First-principles data

Ba2SrCrN4 (Pmmn) | r²SCAN | E_above_hull: 91 meV atom⁻¹ | cohesive energy: 4.52 eV/atom | mass density: 5.32 g/cm³